DFT results

At the r2SCAN meta-GGA level, double perovskite Sr2InTaO6 shows a volume of the unit cell (Z = 2) of 271.2 Å³ and a volume per atom of 13.56 Å³.